First-principles data

La4SiO8 in Pnma, silicon interstitial
functional: r²SCAN with HSE06 band edges
remark: further charges may be stable
(4+/2+) charge transition level above the VBM: 3.18 eV
(4+/2+) charge transition level below the CBM: 2.52 eV

Y2Co2Ga3 in C2/m
functional: r2SCAN
Y-4d N(EF) per eV per Y atom: 0.65
Co-3d N(EF) per eV per Co atom: 0.78
Ga-4s N(EF) per eV per Ga atom: 0.033
Ga-4p N(EF) per eV per Ga atom: 0.30